Calculated properties

BaPt$_4$Al$_4$ intermetallic (I4/m, tetragonal) was studied in PET-MAD-S 1.6 (machine-learned potential), where its unit cell volume equals 357.6 Å³, its number of formula units Z equals 2 and its volume per atom equals 19.87 Å³.
Within DFT-r2SCAN, PbLa$_2$O$_4$ (lead lanthanum oxide) (Cmcm, orthorhombic) is found to have a cell volume (Z = 4) of 502.6 Å³.
Within PET-OMAD-S (machine-learned potential), V$_2$Mo$_5$ intermetallic (C2/m, monoclinic) is found to have a unit-cell volume of 204.6 Å³ and a number of formula units Z of 2.
Within DFT-r2SCAN, PtPd$_3$CuAl$_3$ intermetallic (P4mm, tetragonal) is found to have a unit-cell volume of 111.7 Å³, a number of atoms in the cell of 8 and a volume per atom of 13.97 Å³.
SrMoO$_3$ (strontium molybdenum oxide) (Imma, orthorhombic) was studied in DFT-HSE06, where its volume of the conventional unit cell (Z = 4) equals 246.8 Å³.
Within DFT-PBEsol, Hf$_3$ZrC$_2$N$_2$ (P4mm, tetragonal) is found to have a unit-cell volume (8 atoms) of 95.52 Å³.
Within DFT-r2SCAN, PbFCl-type LaSeF (P4/nmm) is found to have a conventional cell volume of 123.9 Å³, a number of formula units Z of 2 and a volume per atom of 20.65 Å³.
Co$_3$NiIr$_2$ intermetallic (C2/m, monoclinic) was studied in DFT-r2SCAN, where its unit-cell volume (12 atoms) equals 145.9 Å³ and its volume per atom equals 12.16 Å³.